{"compound": "spinel Dy2CdS4", "method": "r2SCAN+rVV10", "elastic modulus c11 [GPa]": 92.5, "elastic modulus c12 [GPa]": 61.2, "elastic modulus c44 [GPa]": 30.8}
{"compound": "Rb3 S6 Th2 Tl1", "space_group": "No. 12", "method": "HSE06", "calculated Eg [eV]": 2.25}
{"compound": "pseudowollastonite (CaSiO3)", "space_group": "C2/c", "system": "Ca vacancy, site 4a at 0 0 0", "method": "r2SCAN with HSE06 band edges", "remark": "further charges may be stable", "zero-phonon energy for electron capture at a centre of charge -1 [eV]": 4.30, "lattice relaxation energy for electron capture by the -1 charge state [eV]": 1.69, "mean phonon energy ħω for electron capture at q = -1 [meV]": 73, "lower bound to the Huang-Rhys S factor for electron capture at a centre in charge state -1": 23.2, "classical barrier for nonradiative electron capture in the -1 charge state [eV]": 1.00, "free-to-bound emission peak (radiative electron capture, initial q = -1) [eV]": 2.61}
{"compound": "Mg3 Sn5", "space_group": "No. 123", "method": "r2SCAN", "width of the hyperbolic region [eV]": 0.00, "average interband ε₂ between 800 and 2500 nm": 63}
{"compound": "Ag2 Be1 Se4 Si1", "space_group": "No. 82", "method": "r2SCAN", "remark": "no self-trapped carrier was found", "EST (hole) [eV]": 0.00}
{"compound": "C3 Si1 Ti1 V1", "space_group": "No. 156", "system": "at 3 GPa", "method": "LDA", "V/N [Å^3/atom]": 11.1}
{"compound": "Au2 Rh1 Sn4", "space_group": "No. 12", "method": "r2SCAN", "Rh 4d PDOS at EF (states/eV/Rh atom)": 0.40, "Au 5d PDOS at EF (states/eV/Au atom)": 0.080, "Sn 5s PDOS at EF (states/eV/Sn atom)": 0.063, "Sn 5p PDOS at EF (states/eV/Sn atom)": 0.38}
{"compound": "Cl6 Li1 Rb2 Sb1", "space_group": "No. 225", "method": "r2SCAN+rVV10", "convex hull distance ΔE_hull [meV/atom]": 17, "cohesive energy (E_coh) [eV/atom]": 3.20, "density [g/cm^3]": 3.13, "formation energy with SOC [eV/atom]": -1.804}